DFT results

- ZrPd in P4/nmm: PBEsol bulk modulus 138 GPa
- Y<sub>5</sub>Ge<sub>3</sub> in P6<sub>3</sub>/mcm: r2SCAN+rVV10 bulk modulus 76 GPa
- c-In<sub>2</sub>O<sub>3</sub>: r2SCAN bulk modulus 169 GPa; vs measured: bulk modulus = 178.9 GPa (cubic)
- BaNdGaO<sub>4</sub> in P2<sub>1</sub>2<sub>1</sub>2<sub>1</sub>: r2SCAN bulk modulus 110 GPa
- Al2Se2S in Imm2: r2SCAN bulk modulus 32 GPa
- HfZrRhZn in P4mm: r2SCAN bulk modulus 144 GPa
- RuLaO4F in #12: r2SCAN bulk modulus 49 GPa
- K2AgAuSe2 in Amm2: MACE-MPA-0 (machine-learned potential) bulk modulus 29 GPa
- LiNbOsPb in F-43m: N12 bulk modulus 167 GPa
- Ba4In2F in I4/mmm: r2SCAN bulk modulus 23 GPa
- BaSr<sub>3</sub>Zn<sub>2</sub> in C2/m: r2SCAN bulk modulus 13 GPa
- BaCuTe<sub>2</sub>O<sub>7</sub> in Ama2: r2SCAN bulk modulus 90 GPa
- CaGeSe2 in Pm: r2SCAN+rVV10 bulk modulus 43 GPa
- LaNi<sub>4</sub>Ga in P-6m2: r2SCAN bulk modulus 138 GPa
- Ti<sub>5</sub>Ir<sub>6</sub>Cu in Immm: r2SCAN bulk modulus 241 GPa
- CrTi<sub>3</sub>(PO<sub>4</sub>)<sub>6</sub> in R3: r2SCAN bulk modulus 55 GPa